Simulation summary

According to PET-OMat-S (machine-learned potential), Ca2ZnNi2 [Immm, #71] has a formation energy from the elements of -0.3 eV per atom. According to r2SCAN, HfZr2Pt9 [P4/mmm] has an ε2^inter(3 eV) of 33 and an ε2^inter(5 eV) of 10. At the LDA (VWN) level, Pt2In2Sn [P-3m1, #164] shows a DOS near EF (about ±0.2 eV) of 0.347 states/eV per atom. According to r2SCAN, ZrNbGe2Sb2 [P4mm, #99] has a unit cell dimension a of 3.773 Å, a cell parameter along the c axis of 8.483 Å, a mass density of 7.878 g/cm³ and a nearest-neighbor distance averaged over all atoms of 2.805 Å.